Simulation summary

DFT-r2SCAN gives Dy3SmNa4S8 (R-3m) a conventional cell volume (hexagonal axes) of 1097 Å³ and a number of atoms in the cell of 48.
PET-OMat-S (machine-learned potential) gives SnZrTe (P4/nmm) a conventional cell volume (6 atoms) of 148.2 Å³.
SevenNet-0 (machine-learned potential) gives Cs2NaNbOF5 (I4mm) a conventional cell volume (20 atoms) of 363.6 Å³.
DFT-HSE06 gives Bi2La3S (Immm) a conventional cell volume of 392.1 Å³ and a number of formula units Z of 2.
DFT-PBEsol predicts that Sr2Mg2Rh (P21/m) has a conventional cell volume of 301.9 Å³ and a number of formula units Z of 2.
DFT-r2SCAN predicts that Rh4YCa (F-43m) has a conventional cell volume (Z = 4) of 421.2 Å³.
vdW-DF3-opt2 gives hexagonal Laves phase Os2La a conventional cell volume of 228.1 Å³ and a number of atoms in the cell of 12.
MACE-MPA-0 (machine-learned potential) gives GaIn5SbPAs4 (Pm) a conventional cell volume (Z = 1) of 350.5 Å³.
rev-vdW-DF2 predicts that Zr2SSe3 (P-1) has a conventional cell volume of 304.1 Å³, a number of formula units Z of 2 and a volume per atom of 25.34 Å³.
rigid-ion Morse (force field) predicts that TiGeO4 (C2/m) has a conventional cell volume of 258.9 Å³ and a number of atoms in the cell of 24.
DFT-r2SCAN gives Nb3LaO8 (Pmma) a conventional cell volume (48 atoms) of 634.1 Å³.
DFT-r2SCAN predicts that Rb2BaCeO4 (C2/m) has a conventional cell volume (Z = 2) of 319.4 Å³.
DFT-PBEsol predicts that Zn2Cu2La (Fmmm) has a conventional cell volume of 351.6 Å³ and a number of formula units Z of 4.
RPBE predicts that dichromium nitride (P-31m) has a conventional cell volume (9 atoms) of 91.17 Å³.
DFT-PBEsol predicts that Zn4CuRuLa2 (Amm2) has a conventional cell volume of 298.5 Å³ and a number of atoms in the cell of 16.
DFT-r2SCAN predicts that Al3Mn4V2 (P-3m1) has a conventional cell volume (9 atoms) of 125.5 Å³ and a volume per atom of 13.95 Å³.
LAK gives tin dioxide (P3221) a conventional cell volume of 153.5 Å³, a number of formula units Z of 3 and a volume per atom of 17.05 Å³.
optPBE-vdW predicts that Co2CaP2 (I4/mmm) has a conventional cell volume (Z = 2) of 144.5 Å³.
DFT-HSE06 predicts that TaNaLi2Se2S2 (Fmm2) has a conventional cell volume (Z = 4) of 806.1 Å³.
DFT-PBEsol gives IrBiSe (P213) a conventional cell volume (12 atoms) of 249.8 Å³ and a volume per atom of 20.81 Å³.
DFT-PBEsol predicts that Si3Ge (Fmm2) has a conventional cell volume of 351.2 Å³ and a number of formula units Z of 4.
DFT-HSE06 gives NaKRbSb (F-43m) a conventional cell volume (Z = 4) of 557.6 Å³.
vdW-DF-cx predicts that NaNO (C2/m) has a conventional cell volume (Z = 4) of 143.6 Å³.
DFT-PBEsol gives TaPt (P4/nmm) a conventional cell volume (4 atoms) of 65.74 Å³ and a volume per atom of 16.44 Å³.